First-principles data

When cubic MgHfIrAl (F-43m, no. 216) is calculated with DFT-r2SCAN, the C11 is 205 GPa, the C12 is 134 GPa and the C44 is 115 GPa.
When monoclinic KCu3O2(AsO4)2 (C2/m, no. 12) is calculated with DFT-r2SCAN, the C44 is 15.7 GPa, the C55 is 25.6 GPa, the C66 is 11.5 GPa, the C15 is 7.2 GPa, the C25 is 1.1 GPa and the C35 is 3.0 GPa.
We ran DFT-r2SCAN on orthorhombic Cr2C (Pbcn, no. 60) and found that its C11 is 246 GPa, its C12 is 68.6 GPa, its C13 is 72.5 GPa, its C22 is 307 GPa, its C23 is 66.1 GPa and its C33 is 298 GPa.
We ran r²SCAN+rVV10 on triclinic C12H11N3OS (P-1, no. 2) and found that its C44 is 8.5 GPa, its C55 is 7.3 GPa, its C66 is 3.5 GPa, its C14 is -1.9 GPa, its C15 is 0.0 GPa and its C16 is 0.8 GPa.